Simulation summary

compound  symmetry  theory  result
SrMg2Sb2  P-3m1  HSE06 hybrid DFT  unit cell volume (Z = 1) 151.4 Å³
calcium dihydride  Fm-3m  r2SCAN meta-GGA  volume of the conventional unit cell (12 atoms) 159.3 Å³
lithium cadmium indium selenide (LiCd2InSe4)  I-42m  PET-OMAD-S+D3(BJ) (machine-learned potential)  volume of the unit cell (16 atoms) 414.8 Å³
zinc titanium oxide (Zn2Ti3O8)  Pc  r2SCAN meta-GGA  volume of the unit cell (26 atoms) 266.8 Å³; volume per atom 10.26 Å³
Ni6Ge3Sb  C2  r2SCAN meta-GGA  unit-cell volume 787.8 Å³; number of formula units Z 6; volume per atom 13.13 Å³
PtNi5Al6  Cmmm  DFT (PBEsol)  unit cell volume 292.5 Å³; number of atoms in the cell 24
Al3In3SbAs5  Cm  MACE-MPA-0 (machine-learned potential)  conventional cell volume (24 atoms) 666.0 Å³
Ba-Rh-In compound Ba3Rh3In  Cmcm  r2SCAN meta-GGA  unit cell volume 768.9 Å³; number of formula units Z 4; volume per atom 27.46 Å³
calcium copper germanide (Ca3Cu4Ge)  I4/mcm  r2SCAN meta-GGA  unit cell volume (Z = 4) 690.6 Å³
Sn3GeO8  Immm  rigid-ion Morse (force field)  cell volume V 271.4 Å³; number of formula units Z 2
Ir-Rh-In compound IrRhIn2  P4/mmm  HSE06 hybrid DFT  unit cell volume 65.99 Å³; number of formula units Z 1; volume per atom 16.50 Å³
S  I4/mmm  optB88-vdW  unit cell volume (4 atoms) 88.26 Å³
La3Mg7Ag2  R-3m  r2SCAN meta-GGA  volume of the conventional unit cell (hexagonal axes) 927.4 Å³; number of atoms in the cell 36
CoBTe3  P-3m1  r2SCAN+rVV10  cell volume V 221.7 Å³; number of atoms in the cell 10
magnesium zinc mercury selenide (Mg2ZnHgSe4)  Cm  PBEsol+D3  unit cell volume (16 atoms) 407.4 Å³; volume per atom 25.46 Å³
scandium yttrium aluminum oxide (Sc2YAl3O9)  Cmmm  MACE-MPA-0 (machine-learned potential)  volume of the conventional unit cell (30 atoms) 297.8 Å³; volume per atom 9.927 Å³
Ta-W-Ti compound TaW4Ti  Cmm2  DFT (PBEsol)  volume of the unit cell 192.3 Å³; number of atoms in the cell 12
RaBaSn2O6  P-6m2  r2SCAN meta-GGA  unit cell volume (Z = 3) 448.5 Å³
zinc-blende aluminum monophosphide  F-43m  PBE+D3(BJ)  cell volume V 163.8 Å³; number of atoms in the cell 8
cesium selenide (Cs2Se2)  Immm  r2SCAN+rVV10  unit cell volume 376.2 Å³; number of atoms in the cell 8
boron monophosphide  P63/mmc  r2SCAN+rVV10  cell volume V 65.13 Å³; number of atoms in the cell 4
Ge2Sb2S5  Cm  DFT (PBEsol)  unit cell volume 402.2 Å³; number of formula units Z 2; volume per atom 22.35 Å³
zirconium titanium bismuth phosphide (Zr3TiBi2P2)  P3m1  r2SCAN-L  volume of the unit cell (8 atoms) 170.3 Å³; volume per atom 21.28 Å³
lithium palladium hydride (Li2Pd5H3)  I4/mmm  r2SCAN meta-GGA  unit cell volume (20 atoms) 216.2 Å³
RhPd3Sb8  P2/m  r2SCAN+rVV10  conventional cell volume (Z = 1) 278.9 Å³
Pb4CdSe2Te3  R3m  r2SCAN meta-GGA  conventional cell volume (hexagonal axes) 935.7 Å³; number of atoms in the cell 30
Ta2Co5NiAl4  I4/mmm  PET-OMat-S (machine-learned potential)  unit cell volume (Z = 2) 300.3 Å³
Pt4As7Sb  R3  DFT (PBEsol)  unit-cell volume (hexagonal axes) 663.9 Å³; number of atoms in the cell 36; volume per atom 18.44 Å³
erbium osmium silicide (Er3OsSi2)  P63/mcm  r2SCAN meta-GGA  cell volume V (Z = 2) 272.9 Å³
Sc3InN4  P21/m  r2SCAN meta-GGA  volume of the conventional unit cell 188.4 Å³; number of formula units Z 2
scandium cobalt carbide (ScCoC2)  P4/nmm  r2SCAN meta-GGA  unit cell volume 79.96 Å³; number of formula units Z 2
Cd3Hg3Se5Te  P3m1  SG4  unit cell volume (Z = 1) 354.5 Å³